Computed values

crystal, space group, theory, remark, result
Tl5SbS4Cl2, Amm2, r2SCAN+rVV10, -, cell volume 724.1 Å³; number of atoms in the cell 24
In5P3Sb2, R3m, PBEsol, -, cell volume (hexagonal axes) 866.7 Å³; number of formula units Z 3
Hf3C2, P63/mmc, PET-OMAD-S (machine-learned potential), -, cell volume (10 atoms) 150.0 Å³
Al2TeS4, C2/m, rVV10, -, cell volume (Z = 2) 336.5 Å³; volume per atom 24.03 Å³
La3MgBi5, P63/mcm, r²SCAN, -, cell volume (Z = 2) 554.0 Å³
rhombohedral GeSe, R3m, PET-MAD-S 1.6 (machine-learned potential), doubtful: it relaxed to a cell whose proportions differ from the given one's by over 8%, cell volume (hexagonal axes) 141.8 Å³; number of formula units Z 3
Al11Ni10Ti10Li9, P-4m2, r²SCAN, -, cell volume (40 atoms) 518.0 Å³; volume per atom 12.95 Å³
CuSr2TeO6, I4/m, r2SCAN+rVV10, -, cell volume (20 atoms) 248.2 Å³
EuB2Se4, I422, r²SCAN, -, cell volume (14 atoms) 309.5 Å³
Pt2Mo2TiHf3, I4mm, PBEsol, -, cell volume 273.2 Å³; number of formula units Z 2
HfGdLiO4, P21/m, r²SCAN, -, cell volume 182.8 Å³; number of atoms in the cell 14
rutile WO2, -, r²SCAN, -, cell volume 65.92 Å³; number of formula units Z 2
ZnSrTe2, Cc, r²SCAN, -, cell volume 5318 Å³; number of formula units Z 40; volume per atom 33.24 Å³
MgK2F4, I4/mmm, PBE+D3(BJ), -, cell volume 209.6 Å³; number of atoms in the cell 14; volume per atom 14.97 Å³
Rb6ICl5, P-62m, r2SCAN+rVV10, -, cell volume (Z = 1) 445.2 Å³
Sn4O9P2, I-42m, r2SCAN+rVV10, -, cell volume 507.3 Å³; number of formula units Z 2
IrGeP, Pmn21, r²SCAN, -, cell volume 95.63 Å³; number of formula units Z 2
CrBa3S5, P63/mcm, r²SCAN, -, cell volume (Z = 2) 448.6 Å³; volume per atom 24.92 Å³
CoIrGeSi, P21, PBEsol, -, cell volume 101.7 Å³; number of formula units Z 2
Ir2ThGe2, P4/nmm, r²SCAN, -, cell volume (Z = 2) 183.5 Å³
HfSc2Zn, P4/mmm, r²SCAN, -, cell volume 83.64 Å³; number of atoms in the cell 4
TaRuO5, Cc, r2SCAN+rVV10, -, cell volume 314.2 Å³; number of atoms in the cell 28; volume per atom 11.22 Å³
Ta2SiP3, P-4m2, MACE-MPA-0 (machine-learned potential), -, cell volume (6 atoms) 88.09 Å³; volume per atom 14.68 Å³
CuCo, Cmmm, EAM (force field), -, cell volume 46.78 Å³; number of formula units Z 2
CsClF2, R-3m, PBEsol, -, "cell volume (hexagonal axes, Z = 3) 352.3 Å³"
Ga2PtI8, C2/m, rev-vdW-DF2, -, cell volume (22 atoms) 859.5 Å³
ThC4, C2/m, r²SCAN, -, cell volume 242.6 Å³; number of atoms in the cell 20
BiRa2O3I, P21, r2SCAN+rVV10, -, cell volume (14 atoms) 362.5 Å³
RbAuBr2Cl2, C2/c, r2SCAN+rVV10, -, cell volume 714.5 Å³; number of formula units Z 4; volume per atom 29.77 Å³
IrPdCuGa, F-43m, LDA, -, cell volume 207.4 Å³; number of formula units Z 4
SnAgF8, C2/c, r²SCAN, -, cell volume (40 atoms) 556.4 Å³
Rh2CoGaV12, Fm-3, r²SCAN, -, cell volume 842.5 Å³; number of formula units Z 4; volume per atom 13.16 Å³